Calculated properties

formula  space group  system  functional  remark  Sommerfeld coefficient γ [mJ/(mol K²)]
tetragonal WRh2Cu  I4/mmm  -  PBEsol+DMFT  -  4.364
orthorhombic TaRh  Pmma  -  PBEsol+DMFT  -  4.434
Ti6Co5Ir  Immm  +1% uniaxial strain along [010]  PBEsol+DMFT  -  57.13
trigonal ZrHfNbN3  P3m1  -  PBEsol+DMFT  -  5.034
tetragonal ZrFeSi  P4/nmm  -  PBEsol+DMFT  -  4.047
trigonal HfZrVS6  P312  two-dimensional crystal, 2-layer-thick film  PBEsol+DMFT  -  50.004
ScAgNiGa  F-43m  -  PBEsol+DMFT  -  6.660
tetragonal Ti4O5  I4/m  -  PBEsol+DMFT  -  12.510
orthorhombic WMo2C3  Amm2  -  PBEsol+DMFT  -  2.898
tetragonal SrLaRu2Ge2  P4mm  -  PBEsol+DMFT  -  12.546
Co4AlIn2Ge  Pmmm  +4.5% biaxial strain in the (001) plane  PBEsol+DMFT  -  32.768
rhombohedral LiMoCl6  R-3  -  PBEsol+DMFT  -  39.336
orthorhombic CuO2F  C222_1  (001) biaxial strain, ε = -2%  PBEsol+DMFT  -  2.432
Fe3GaSb2  P6/mmm  -  PBEsol+DMFT  -  191.70
Hf2Nb3N4  P-3m1  -  PBEsol+DMFT  -  9.144
ZrNi6Si4  P-6m2  -  PBEsol+DMFT  -  23.96
rhombohedral TiSn2Se6  R-3  at the lattice parameters of TiSn2S6  PBEsol+DMFT  doubtful: differences from other cells or methods may come from unequal k-meshes, smearings or other settings  4.752
orthorhombic CoGe (100)  Pnma  slab thickness = 8.0 Å  PBEsol+DMFT  -  17.540
triclinic Rh2Co3Ru  P-1  -  PBEsol+DMFT  -  51.894
tetragonal Mg3RhAg2  P4/mmm  -  PBEsol+DMFT  -  4.176
tetragonal Ti2TaMn3  P4/mmm  -  PBEsol+DMFT  -  14.496
tetragonal CoAg3Zn4  P4/mmm  -  PBEsol+DMFT  -  7.416
rhombohedral Nb2GaP  R-3m  at the lattice parameters of Zr2GaP  PBEsol+DMFT  -  8.924
hexagonal WCo  P6_3/mmc  -  PBEsol+DMFT  -  5.590
rhombohedral PtCo3Ga4  R3  at the lattice parameters of PtPd3Ga4  PBEsol+DMFT  -  43.976
VSnS2Se2  P-3m1  -  PBEsol+DMFT  -  26.292
orthorhombic MgLa2Co2  Cmmm  uniaxial strain ∥ [001]: +2.4%  PBEsol+DMFT  -  22.235
tetragonal IrCoAl2 (110)  P4/mmm  slab thickness = 4.1 Å  PBEsol+DMFT  -  36.624
rhombohedral MgNi4P2 (10-11)  R-3m  slab thickness = 9.7 Å  PBEsol+DMFT  -  14.441
Zr2Ni2Sb  -  film with its surfaces parallel to the (100) planes, approximately 10 Å thick, indexed in the ordered unit cell, with Cu on the outermost Ni sites  PBEsol+DMFT  -  7.345
orthorhombic FeAl6  Cmcm  -  PBEsol+DMFT  -  5.971
TaNbMn  Ima2  -  PBEsol+DMFT  -  8.982